Computed values

crystal  symmetry  system  functional  result  experimental value
Al2Se3  Pnma  -  r2SCAN+rVV10  density 3.74 g/cm^3; energy relative to competing phases 30 meV per atom; atomisation energy per atom 4.08 eV/atom  Al2Se3 (phase not stated): cohesive energy = 3.93 eV per atom (heats of formation); Al2Se3 (α): density = 3.91 g/cm³
Al₄Te₃SBr₄  No. 1  -  r2SCAN+rVV10  net spin moment 0.00 μ_B/atom  -
CsMnAu4Ga3  P1  -  r2SCAN  max. atomic moment 4.23 Bohr magnetons; magnetization 0.00 T; Fermi-level spin polarization magnitude 0.0 %; energy gain of the FM state over the most stable alternative spin configuration -16 meV per magnetic atom  -
NiCuRbF₆  No. 74  -  r2SCAN  net spin moment 0.00 μ_B/atom  -
PbGeTeSe  No. 31  -  PBE  density 6.92 g/cm^3; atomisation energy per atom 3.24 eV/atom  -
Ba2P  Pnma  -  r2SCAN  formation energy -0.95 eV/atom  -
Os2B  P63/mmc  no spin  r2SCAN  density 18.69 g/cm^3; atomisation energy per atom 7.60 eV/atom; total density of states (TDOS) at E_F 0.40 per eV per atom  -
GaPd₂Sb  No. 187  wavelength: 633, thickness: 10  r2SCAN, from the optical spectrum  plasma frequency ω_p of the free electrons 6.96 eV  -
Ga₂CuZr₂Y  No. 63  treated as non-magnetic  r2SCAN  formation energy -0.51 eV/atom  -
Pd₂Ta  No. 71  -  r2SCAN  compression modulus 225 GPa  -
NbTaS  No. 129  -  r2SCAN+rVV10  density 9.87 g/cm^3; atomisation energy per atom 6.77 eV/atom; total density of states (TDOS) at E_F 0.632 per eV per atom  -
Mo₂Nb  No. 164  -  PET-MAD-S 1.6 (machine-learned potential)  V/N 16.5 Å3/atom  -
ThLi₂As₂  No. 164  -  HSE06  net spin moment 0.00 μ_B/atom  -
A15 Mo3Ge  Pm-3n  -  PBEsol  density 10.10 g/cm^3; mean nearest-neighbour distance 2.528 angstrom; unit cell dimension a 4.912 angstrom; avg. distance from Ge to its 12 NNs 2.746 angstrom  density = 9.7 g/cm³ (cubic), a = 4.933 Å (A15)
Co₂Mn₂ZrP₂  No. 58  -  r2SCAN  density 7.04 g/cm^3; atomisation energy per atom 4.78 eV/atom; total density of states (TDOS) at E_F 0.66 per eV per atom  -
BaSiH6  R-3m  -  r2SCAN+rVV10  density 3.25 g/cm^3; atomisation energy per atom 2.95 eV/atom  -